Calculated properties

tetragonal Hf3RuIn2 (No. 123) was studied in vdW-DF2, where its density of states within about 0.2 eV of the Fermi level equals 0.796 states/eV per atom.
Within SCAN, orthorhombic Ga2In4AsSb5 (No. 25) (remark: doubtful: it includes the strain energy of another functional's geometry) is found to have a formation energy of -0.17 eV/atom.
trigonal Ti3PO2 (No. 164) was studied in r²SCAN, where its bulk modulus equals 163 GPa.
Within rev-vdW-DF2, orthorhombic Fe7C3 (No. 62) is found to have a spin moment of Fe of 1.81 μB.
K3V3O8 (P-3m1) was studied in r2SCAN+U shifted to the HSE06 gap, where its onset of direct absorption at 1 per μm equals 2.92 eV, its theoretical onset above band gap equals 0.09 eV, its onset of direct absorption at 10 per μm equals 3.71 eV, its direct absorption at 589 nm equals 0.00 per μm and its efficiency of an ideal solar cell 0.5 μm thick by direct absorption equals 3.4 %.
Within r2SCAN + SOC, cubic CrRh3 (No. 221) is found to have an orbital moments (spins along a, Cr) of 0.005 μB.
TiIrSi (Pnma) was studied in r²SCAN, where its permittivity at 633 nm (ε1) equals 5.4 and its permittivity at 633 nm (ε2) equals 24.
Within r2SCAN + SOC, negative charge carriers (e⁻) in hexagonal CdTe (No. 181) (remark: The undoped crystal's own electrons and holes change the coefficient by 10 μV/K or more up to 10¹⁸ per cm³ at 900 K, and the second set's often at heavier doping and lower temperature too. Those values hang on the gap, and on giving electrons and holes the same relaxation time. r2SCAN usually makes a gap too narrow. HSE06 gives these bands a gap of 0.81 eV) is found to have a highest power factor over relaxation time (300 K) of 1.0 ×10¹⁰ W/(m K² s), a highest power factor over relaxation time (600 K) of 2.8 ×10¹⁰ W/(m K² s) and a highest power factor over relaxation time (900 K) of 6.2 ×10¹⁰ W/(m K² s).
Within r²SCAN, Ir4SnSi3 (Pm) is found to have a unscreened plasma energy of free electrons of 4.38 eV, a least unscreened plasma energy over polarisations of 2.41 eV, a lowest plasmon of 21.29 eV, a sunlight absorbed by an opaque piece of 52 %, a daylight through a 10 nm film of 31 % and a width of hyperbolic range of 0.23 eV.
Cs16Li16Co7BO32 (P1) was studied in r2SCAN+U (remark: the magnetic order is undecided), where its magnetic moment equals 0.08 μB/atom.
Within r2SCAN+rVV10, tetragonal ordered Mg0.2Cd0.8Te (No. 119) (temperature: 300 K) is found to have a lattice thermal conductivity of 3.5 W/(m K), an isotopically pure lattice thermal conductivity of 3.5 W/(m K), a lattice thermal conductivity in 100 nm grains of 1.8 W/(m K), a lattice thermal diffusivity of 3.0 mm²/s, an isochoric heat capacity of 1.17 MJ/(m³ K) and a heat capacity weighted anharmonic linewidth percent of frequency of 2.1.
Within Boltzmann equation in r2SCAN+U, cubic Cu2CoO4 (No. 227) is found to have a share of the lattice thermal conductivity that is tunnelling between modes at 300 K by the Boltzmann equation in r2SCAN+U of 1.66 % and a mean width of the phonons, as a share of their frequency, at 300 K by the Boltzmann equation in r2SCAN+U of 0.65 %.